Calculated properties

r2SCAN+rVV10 run on SnO₂ (100) with a Ca₃AsN (100) overlayer, fit 3 finished: work of separation W_sep = 1.30 J m⁻², d_min (film–substrate) = 2.37 Å, interface dipole barrier = -3.65 eV
r2SCAN+rVV10 run on rhombohedral BaTiO₃ (112̄0) with an YPd₃ (110) overlayer (remark: this method failed a lab check: work of separation) finished: work of separation W_sep = 1.88 J m⁻²
r2SCAN+rVV10 run on CoSi₂ (111) with a CuTe (001) overlayer finished: work of separation W_sep = 0.440 J m⁻², d_min (film–substrate) = 2.75 Å, contact potential difference = -0.744 eV
r2SCAN+rVV10 run on WS₂ (0001) with a La₂O₂S (0001) overlayer finished: work of separation W_sep = 0.395 J m⁻², d_min (film–substrate) = 3.00 Å, interface dipole barrier = -0.191 eV
r2SCAN+rVV10 run on Ge₂As₂Te₅ (0001) with a 1T'-MoTe₂ (001) overlayer (remark: this method failed a lab check: work of separation) finished: work of separation W_sep = 0.30 J m⁻²
r2SCAN+rVV10 run on ZnCl₂ (010) with a FeGa₃ (001) overlayer finished: work of separation W_sep = 1.06 J m⁻², d_min (film–substrate) = 2.33 Å, interface dipole barrier = -0.221 eV
r2SCAN+rVV10 run on Fm-3m ScSe(100) on Pnma La2TiO5(100) (remark: this method failed a lab check: work of separation) finished: work of separation W_sep = 1.52 J m⁻²
r2SCAN+rVV10 run on Ho (101̄1) with a MgAu (110) overlayer finished: work of separation W_sep = 2.40 J m⁻², d_min (film–substrate) = 2.85 Å, contact potential difference = 0.89 eV
r2SCAN+rVV10 run on Fm-3m TaC(100) on Fm-3m NbN(100) finished: work of separation W_sep = 3.42 J m⁻², d_min (film–substrate) = 2.20 Å, contact potential difference = 0.34 eV
r2SCAN+rVV10 run on Pm-3m MgAu(110) on Cmcm ZrSi2(021) finished: work of separation W_sep = 1.92 J m⁻², d_min (film–substrate) = 2.44 Å, contact potential difference = -0.70 eV
r2SCAN+rVV10 run on ThO₂ (111) with a Bi₂Se₃ (0001) overlayer finished: work of separation W_sep = 0.431 J m⁻², d_min (film–substrate) = 3.42 Å, interface dipole barrier = -0.251 eV
r2SCAN+rVV10 run on ZnTe (111)B with a Bi₂Te₂Se (0001) overlayer finished: work of separation W_sep = 0.35 J m⁻², d_min (film–substrate) = 2.57 Å
r2SCAN+rVV10 run on cubic CsPbBr₃ (100) with a BaMg₂P₂ (101̄1) overlayer finished: work of separation W_sep = 0.672 J m⁻², d_min (film–substrate) = 2.61 Å, interface dipole barrier = -0.976 eV
r2SCAN+rVV10 run on Ba₂ZnO₃ (001) with a MgGeAs₂ (001) overlayer, fit 2 finished: work of separation W_sep = 1.32 J m⁻², d_min (film–substrate) = 1.80 Å
r2SCAN+rVV10 run on RbHoSe₂ (101̄4) with a RbLuSe₂ (101̄4) overlayer finished: work of separation W_sep = 0.936 J m⁻², d_min (film–substrate) = 2.83 Å, interface dipole barrier = 0.0170 eV
r2SCAN+rVV10 run on Fm-3m LaTe(100) on P63/mmc SrAgP(10-12) (remark: this method failed a lab check: work of separation) finished: work of separation W_sep = 0.97 J m⁻²